Computed values

## hcp Cd
DFT-r2SCAN results
cell volume V: 44.24 Å³
number of atoms in the cell: 2
volume per atom: 22.12 Å³

## hexagonal Sc3CuAl3Ge2 (No. 189)
PET-OMAD-S (machine-learned potential) results
volume of the conventional unit cell: 151.8 Å³
number of atoms in the cell: 9

## orthorhombic Ru6Cd5P (No. 71)
DFT-r2SCAN results
volume of the unit cell (24 atoms): 385.0 Å³
volume per atom: 16.04 Å³

## rhombohedral Li8Pb3 (No. 166)
DFT-r2SCAN results
cell volume V (hexagonal axes): 623.4 Å³
number of formula units Z: 3

## hexagonal LaPd5 (No. 191)
DFT-r2SCAN results
cell volume: 110.6 Å³
number of atoms in the cell: 6
volume per atom: 18.43 Å³

## rhombohedral La2CoGaO6 (No. 148)
PBE+U results
conventional cell volume (hexagonal axes): 350.1 Å³
number of atoms in the cell: 30

## Cu4Fe2O5 (Pc)
r2SCAN+U results
volume of the unit cell: 308.4 Å³
number of formula units Z: 2
volume per atom: 14.02 Å³

## Mg4AlSe5 (I4/mmm)
PET-OMAD-S (machine-learned potential) results
cell volume V (20 atoms): 401.2 Å³

## tetragonal Nb5Sb4 (No. 87)
DFT-PBE results
unit-cell volume (Z = 2): 387.7 Å³

## Th3P4-type La3S4
DFT-r2SCAN results
volume of the unit cell (28 atoms): 671.7 Å³
volume per atom: 23.99 Å³

## trigonal HfMoC (No. 157)
PET-OMat-S (machine-learned potential) results
unit cell volume: 127.1 Å³
number of atoms in the cell: 9

## Ruddlesden-Popper Ba2SnO4 (I4/mmm)
DFT-PBEsol results
volume of the unit cell: 230.0 Å³
number of formula units Z: 2

## tetragonal YCu2Ge2 (No. 139)
DFT-r2SCAN results
cell volume V: 166.9 Å³
number of formula units Z: 2
volume per atom: 16.69 Å³

## monoclinic BaRu2O8 (No. 12)
DFT-r2SCAN results
unit cell volume (22 atoms): 360.3 Å³

## SrIrF6 (R-3)
r2SCAN+rVV10 results
unit-cell volume (hexagonal axes): 361.7 Å³
number of atoms in the cell: 24

## rhombohedral SrCa4S5 (No. 166)
DFT-PBEsol results
volume of the unit cell (hexagonal axes): 697.2 Å³
number of formula units Z: 3

## MgBe3Se4 (P-43m)
r2SCAN+rVV10 results
unit cell volume (Z = 1): 153.6 Å³

## TlZr4Te5 (P-6m2)
DFT-r2SCAN results
unit-cell volume (Z = 1): 265.3 Å³
volume per atom: 26.53 Å³

## tetragonal Nb4Co3Ir (No. 139)
DFT-PBEsol results
unit cell volume (16 atoms): 227.0 Å³

## trigonal Na3HF2 (No. 164)
DFT-PBEsol results
volume of the unit cell: 76.57 Å³
number of atoms in the cell: 6

## Nd2Zn2SbAsO2 (P2/m)
DFT-HSE06 results
cell volume: 321.0 Å³
number of formula units Z: 2
volume per atom: 20.06 Å³

## Ga3Al2As3Bi2 (R3m)
MACE-MPA-0 (machine-learned potential) results
volume of the conventional unit cell (hexagonal axes): 828.0 Å³
number of formula units Z: 3

## rock salt SnS
DFT-PBE results
unit cell volume (Z = 4): 198.6 Å³
volume per atom: 24.83 Å³

## orthorhombic LaZnP (No. 63)
DFT-PBEsol results
cell volume: 241.7 Å³
number of atoms in the cell: 12
volume per atom: 20.14 Å³